Calculated properties

[r²SCAN] amorphous Ni54Pt28Al18 (remark: a learned potential made the glass; some cells are partly ordered; this method failed its lab check): κ_tot at 600 K = 16.7 W/m·K
[r²SCAN] a-Ni₅₆Ir₂₈P₁₆ (remark: a learned potential made the glass; this method failed its lab check): κ_tot at 100 K = 2.52 W/m·K, κ_tot at 150 K = 3.64 W/m·K, κ_tot at 200 K = 4.71 W/m·K, κ_tot at 250 K = 5.77 W/m·K, κ_tot at 400 K = 8.88 W/m·K, κ_tot at 500 K = 10.9 W/m·K
[r²SCAN] a-Mg₇₀Zn₂₇Au₃ (remark: a learned potential made the glass; this method failed its lab check): κ_tot at 100 K = 5.70 W/m·K, κ_tot at 150 K = 8.35 W/m·K, κ_tot at 200 K = 10.9 W/m·K, κ_tot at 250 K = 13.4 W/m·K, κ_tot at 400 K = 20.7 W/m·K, κ_tot at 500 K = 25.5 W/m·K
[r²SCAN] amorphous Cu66Ni19P15 (remark: a learned potential made the glass; this method failed its lab check): κ_tot at 100 K = 2.53 W/m·K, κ_tot at 150 K = 3.59 W/m·K, κ_tot at 200 K = 4.61 W/m·K, κ_tot at 250 K = 5.61 W/m·K, κ_tot at 400 K = 8.56 W/m·K, κ_tot at 500 K = 10.5 W/m·K